[r²SCAN] EuAl3(BO3)4(110) surface (C2), top layer O, then O and Al, from the bulk band edges: surface ionization energy = 7.4 eV
[HSE] CuPS3(100) surface (P4_2/mnm), top layer 2 S, then S, from the bulk band edges: surface ionization energy = 6.1 eV
[r2SCAN+U] Y3Mn2Sb3O14 (R-3m), (10-14) surface, ending in half a plane of O over 3 O, from the bulk band edges: surface ionization energy = 5.7 eV
[r²SCAN] LiGaPb2O6(10-10) surface (P-31m), 9.3 Å thin film: surface ionization energy = 6.6 eV
[HSE] HgZn2Se3(33-1) surface (Cc), top layer HgZn2Se2, then Se, from the bulk band edges: surface ionization energy = 6.0 eV
[r2SCAN+rVV10] Li4Sr3P4(110) surface (Immm): surface ionization energy = 2.5 eV
[HSE] Ge(TeO3)2(011) surface (P2_1/c), top layer O, then Te and O, from the bulk band edges: surface ionization energy = 7.6 eV
[r2SCAN+rVV10] Pb3SnTe4(110) surface (P4/mmm): surface ionization energy = 4.5 eV
[r2SCAN+rVV10] Ba3BiN (P63/mmc), (10-11) surface, ending in half a plane of N over 2 Ba, from the bulk band edges: surface ionization energy = 2.4 eV
[HSE] BiAsO4(110) surface (I4_1/a), top layer 2 O, then BiAs, from the bulk band edges: surface ionization energy = 8.1 eV
[r²SCAN] CdGeO3 (C2/c), (010) surface: surface ionization energy = 7.1 eV
[r²SCAN] YNb3S6(10-11) surface (P6_3/mcm), top layer a half-occupied layer of Nb, then S, S, Nb, S and Y, from the bulk band edges: surface ionization energy = 4.2 eV
[HSE] Ba2LaFe3O9(01-12) surface (P-3m1), top layer a half-occupied layer of O, then LaFeO, from the bulk band edges: surface ionization energy = 5.3 eV
[HSE] clinopyroxene ZnSiO3(010) surface, top layer Zn (out of ZnO2), then 2 O (out of ZnO2) and Zn, from the bulk band edges: surface ionization energy = 8.4 eV
[r²SCAN] Sr3BCNCl2 (Pnma), (201) surface, ending in SrCl (out of Sr2CCl) over N, SrB, SrC (out of Sr2CCl) and CCl, from the bulk band edges: surface ionization energy = 3.0 eV
[r2SCAN+rVV10] Sn2GeO6(130) surface (Pbcn): surface ionization energy = 7.5 eV